DFT results

1. KBa2InTe3 (R3m): r2SCAN+rVV10 volume per atom 42 Å³/atom
2. K2ZrRuO6 (Amm2): DFT (PBEsol) E_f -1.9 eV/atom
3. Al2O2(O2) (P-1): DFT (r2SCAN) D_calc 3.73 g/cm^3, cohesive energy (E_coh) 5.59 eV/atom
4. Ni3Ir2 (R-3m): DFT (r2SCAN) net magnetization 0.67 T, spin polarisation P(EF) -36 %
5. A-type Eu2O3 (P-3m1): DFT (r2SCAN) elastic stiffness C11 238 GPa, elastic stiffness C12 123 GPa, elastic stiffness C13 94.3 GPa, elastic stiffness C33 143 GPa, elastic stiffness C44 79.4 GPa, elastic stiffness C14 37.2 GPa
6. MgHfO3 (P4mm): DFT (PBEsol) lowest zone-center optical phonon frequency (negative if imaginary) 68.58 1/cm, average high-frequency dielectric constant 3.918, directionally averaged long-wavelength refractive index 1.980, double refraction (ne − no) -0.012
7. LaNi5Al7 (Imm2): DFT (r2SCAN) ε″ (interband, 0.5 eV) 107, ε″ (interband, 0.75 eV) 63, ε″ (interband, 1 eV) 43, ε″ (interband, 1.25 eV) 33, ε″ (interband, 1.5 eV) 24, ε″ (interband, 2 eV) 17
8. SnBr2 (Pnma): r2SCAN+rVV10 and r2SCAN Fröhlich α (electrons) 3.64, electron polaron binding energy 66 meV, mean longitudinal optical phonon energy 17 meV